Crystal & Symmetry & Functional & Result \\
\hline
tetragonal Ru2LaGeSi & I4mm & PBEsol & unit cell volume 178.6 Å³; number of atoms in the cell 10 \\
trigonal indium gallium arsenide (InGa3As4) & P3m1 & PBEsol & unit cell volume 192.2 Å³; number of formula units Z 1 \\
orthorhombic ordered In0.8Ga0.2As & Imm2 & SevenNet-0 (machine-learned potential) & unit cell volume 568.5 Å³; number of atoms in the cell 20 \\
rhombohedral Ba3SiSeS3O & R3m & PBEsol & unit-cell volume (hexagonal axes, 27 atoms) 749.5 Å³ \\